Computed values

CsRb₂YBr₆ (space group P2₁/c) by r²SCAN+rVV10 → hole mass (at 7° from the normal to the ab plane) 4.6 m_e, hole mass (at 7° from a) 16 m_e, hole mass (along b) 18 m_e
Pb₂CoPuO₈ (space group P2/m) by r²SCAN → hole mass (along c) 3.4 m_e, hole mass (along b) 3.4 m_e
KAgSe (space group P4/nmm) by r²SCAN+rVV10 → hole mass (in the ab plane) 0.60 m_e
RbVOBr₄ (space group C2) by r²SCAN+rVV10 → hole mass (at 9° from c) 1.8 m_e, hole mass (at 9° from the normal to the bc plane) 5.1 m_e, hole mass (along b) 17 m_e
Zr₂Rh₂BiSb (space group Pm) by r²SCAN → hole mass (along b) 0.52 m_e, hole mass (at 9° from the normal to the bc plane) 0.56 m_e, hole mass (at 9° from c) 0.64 m_e
aluminum orthoarsenate (space group Cmcm) by r²SCAN → hole mass (along a) 0.97 m_e, hole mass (along c) 8.4 m_e, hole mass (along b) 21 m_e
NaHCl₂ (space group R3̄m) by r²SCAN → hole mass (in the ab plane) 9.1 m_e, hole mass (along c) 0.52 m_e
RbMnI₃ (space group P1̄) by r²SCAN+U+rVV10 → hole mass (at 10° from [111]) 2.6 m_e, hole mass (at 17° from the normal to the bc plane) 22 m_e, hole mass (at 4° from [01−1]) 32 m_e
Y(SeO₃)₂ (space group P2₁/c) by r²SCAN → hole mass (at 10° from the normal to the ab plane) 3.4 m_e, hole mass (along b) 3.5 m_e, hole mass (at 10° from a) 9.3 m_e
K₃Np₂PuTe₆ (space group C2/m) by r²SCAN+rVV10 → hole mass (along b) 0.81 m_e, hole mass (at 2° from a) 1.6 m_e, hole mass (at 2° from the normal to the ab plane) 16 m_e
BaAu₂SiSeS₃ (space group P1) by r²SCAN+rVV10 → hole mass (at 12° from [1−1−1]) 0.29 m_e, hole mass (at 13° from [01−1]) 0.44 m_e, hole mass (at 7° from a) 1.6 m_e
Na2PbVBr6 (space group R3) by r²SCAN+U+rVV10 → hole mass (in the ab plane) 7.4 m_e, hole mass (along c) 5.6 m_e
SrLaFeSnO₆ (space group Pc) by r²SCAN+U → hole mass (at 10° from c) 2.4 m_e, hole mass (along b) 3.0 m_e, hole mass (at 10° from the normal to the bc plane) 3.2 m_e
MgP2 (space group P43212) by r²SCAN → hole mass (in the ab plane) 1.8 m_e, hole mass (along c) 1.4 m_e
C₁₀H₁₂BrNO₂ (space group P2₁) by r²SCAN+rVV10 → hole mass (along a) 4.3 m_e
C₁₀H₁₆N₂O₃S₄ (space group C2/c) by r²SCAN+rVV10 → hole mass (along b) 15 m_e, hole mass (at 4° from [10−1]) 24 m_e
tricesium arsenide (space group P6₃cm) by r²SCAN+rVV10 → hole mass (in the ab plane) 3.7 m_e, hole mass (along c) 3.2 m_e
Na₂LiAlAs₂ (space group Cmce) by r²SCAN → hole mass (along a) 0.44 m_e, hole mass (along c) 0.52 m_e, hole mass (along b) 3.0 m_e
Cs₃PaTe₈ (space group I4̄2m) by r²SCAN+rVV10 → hole mass (in the ab plane) 1.1 m_e, hole mass (along c) 1.1 m_e
Ba₃ZnON₂ (space group P4/mmm) by r²SCAN → hole mass (in the ab plane) 0.77 m_e, hole mass (along c) 1.4 m_e
Zn₃(TeO₃)₂Cl₂ (space group C2/m) by r²SCAN+rVV10 → hole mass (along b) 0.76 m_e, hole mass (at 10° from [10−1]) 4.5 m_e, hole mass (at 2° from [101]) 25 m_e
ZnGa2S4 (space group P-42m) by r²SCAN → hole mass (in the ab plane) 0.77 m_e, hole mass (along c) 1.3 m_e
K₅AuSb₂ (space group R3̄m) by r²SCAN+rVV10 → hole mass (in the ab plane) 3.4 m_e, hole mass (along c) 1.6 m_e
SrPtBr₆ (space group C2/c) by r²SCAN+rVV10 → hole mass (at 18° from [10−1]) 2.1 m_e, hole mass (along b) 4.2 m_e, hole mass (at 13° from [101]) 7.6 m_e